Simulation summary

Compound & Symmetry & Theory & Result \\
\hline
Rb2PuI2Br4 & C2/m & r²SCAN+U & formation energy relative to the convex hull 54 meV per atom; ρ$_{calc}$ 4.49 g/cm3 \\
ReP & P-6m2 & r²SCAN+rVV10 & enthalpy of formation -0.2 eV atom⁻¹ \\